We ran r2SCAN+rVV10 on the cesium sodium magnesium iodide CsNaMgI$_{4}$ (space group #11) and found that its quadrupole coupling size (Na) is 1.55 MHz, its highest NQR line (Na) is 0.804 MHz, its field gradient Vzz (Mg) is 0.47 ×10²¹ V/m², its field gradient's asymmetry (Mg) is 0.63, its quadrupole coupling size (Mg) is 2.26 MHz and its highest NQR line (Mg) is 0.636 MHz.